Computed values

Task: estimate the HSE06 result for Am$_4$CmN$_5$ in I4/m.
Answer: calculated single-spin-channel band gap 1.94 eV

Task: estimate the r2SCAN result for dilute C replacing Ge in C40 NbGe$_2$ (remark: with a chemical potential of -0.07 eV for the replaced atom).
Answer: enthalpy of dissolution of the solute from its elemental form 3.35 eV

Q: What does r2SCAN give for La$_2$RhZn$_7$ in P$\bar{4}$m2?
A: The Im ε$_{inter}$ at ħω = 0.5 eV is 98, the Im ε$_{inter}$ at ħω = 0.75 eV is 60, the Im ε$_{inter}$ at ħω = 1 eV is 40, the Im ε$_{inter}$ at ħω = 1.25 eV is 33, the Im ε$_{inter}$ at ħω = 1.5 eV is 21 and the Im ε$_{inter}$ at ħω = 2 eV is 14.

Task: estimate the r2SCAN result for SrWON2 in Pca21.
Answer: vibrational free energy F$_{vib}$ at T = 50 K 66 meV atom⁻¹, vibrational free energy F$_{vib}$ at T = 100 K 64 meV atom⁻¹, vibrational free energy F$_{vib}$ at T = 200 K 53 meV atom⁻¹, vibrational free energy F$_{vib}$ at T = 298 K 34 meV atom⁻¹, vibrational free energy F$_{vib}$ at T = 600 K -59 meV atom⁻¹ and vibrational free energy F$_{vib}$ at T = 1000 K -238 meV atom⁻¹

Q: What does r2SCAN give for Mg2TaPd9 in P4/mmm?
A: The g(E$_F$) is 0.64 per eV per atom.

Q: What does r²SCAN+rVV10 give for CaS (100) on a K$_2$HgO$_2$ (001) substrate, coincidence cell 2?
A: The ideal work of separation (W$_{sep}$) is 0.306 J/m², the d$_{min}$ (film–substrate) is 2.26 angstrom and the interface dipole is 1.46 eV.

Q: What does PBEsol give for Ba$_3$HfZr$_2$O$_9$ in P$\bar{3}$m1?
A: The Voigt–Reuss–Hill shear modulus is 100.5 GPa, the aggregate Young's modulus Y (VRH) is 250.8 GPa, the elastic constant C$_{11}$ is 294.0 GPa, the elastic constant C$_{12}$ is 94.79 GPa and the elastic constant C$_{13}$ is 106.8 GPa.

Q: What does r²SCAN+rVV10 give for Rb2PbSeS2 in P-1?
A: The zz component of the Pb electric-field-gradient tensor in its principal axis system is -29.0 ×10²¹ V/m², the EFG asymmetry (Pb) is 0.98, the zz component of the Se electric-field-gradient tensor in its principal axis system is 48.1 ×10²¹ V/m² and the EFG asymmetry (Se) is 0.07.

Q: What does r2SCAN give for the random-alloy phase of SrZr$_{0.5}$Sn$_{0.5}$O$_3$ in I4/mcm (remark: The cell didn't keep the structure that is given, since the atoms of one kind of site moved 0.34 Å together, so its values are those of a distorted form)?
A: The average Zr–O bond length is 2.09 angstrom and the average Sn–O bond length is 2.06 angstrom.

Q: What does r²SCAN with HSE06 band edges give for the ZnS (110)–Mg interface (remark: this method failed a lab check: a barrier's change between two contacts on one III–V crystal; this method failed a lab check: a barrier's change between two nitrides or other such compounds on Si or Ge)?
A: The n-type barrier height is 1.18 eV and the p-type barrier height is 2.18 eV.
As measured, Mg on ZnS has a Schottky barrier for electrons of 0.82 eV (300 K, n-type; average where reported values spread).

Q: What does r2SCAN give for ZrGa$_2$Al$_6$ in C2/m?
A: The unscreened free-carrier plasma energy ħω_p is 5.49 eV, the lowest principal unscreened plasma frequency is 4.45 eV, the lowest plasmon energy is 15.46 eV, the −ε′/ε″ (633 nm) is 0.21, the solar absorptivity of the opaque material is 28 % and the light transmittance τ$_v$ of a 10 nm layer is 8 %.

Task: estimate the r2SCAN result for ScNiAuIn in F$\bar{4}$3m.
Answer: electron occupation of the 3d subshell per scandium atom 1.9, band center ε_3d − E$_F$ of occupied Sc states -2.45 eV, electron occupation of the 3d subshell per nickel atom 9.0, band center ε_3d − E$_F$ of occupied Ni states -1.49 eV, electron occupation of the 5d subshell per gold atom 9.5 and band center ε_5d − E$_F$ of occupied Au states -5.49 eV

Q: What does r2SCAN give for Zr$_2$As$_3$Se in P4mm?
A: The ω$_p$ is 4.79 eV, the v$_F$,rms is 8.88 ×10⁵ m/s, the ρ·λ is 21.8 ×10⁻¹⁶ Ω m², the lowest Drude plasma frequency is 1.24 eV, the highest plasma frequency ω$_p$ in any direction is 5.80 eV and the electrical resistivity times electron mean free path (ρ·λ) for transport along the best axis is 15.1 ×10⁻¹⁶ Ω m².

Task: estimate the r²SCAN+rVV10 result for SiC (110) [F$\bar{4}$3m] on a ScN (100) substrate.
Answer: ideal work of separation (W$_{sep}$) 1.24 J/m², d$_{min}$ (film–substrate) 1.92 angstrom and interface dipole 1.72 eV

Task: estimate the MACE-MPA-0 (machine-learned potential) result for RuBiSb in P2$_1$/c.
Answer: V/N 23.3 Å^3/atom

Q: What does HSE06 give for La$_2$N$_2$S in C2/c?
A: The V/N is 18.9 Å^3/atom.